DFT results

r2SCAN meta-GGA run on AuNa₂P (Cmcm) finished: B/G = 2.11, longitudinal wave velocity = 3.31 km s⁻¹, transverse sound velocity = 1.78 km s⁻¹, average sound velocity = 1.99 km s⁻¹, T_Debye = 214 K, minimum phonon thermal conductivity = 0.50 W m-1 K-1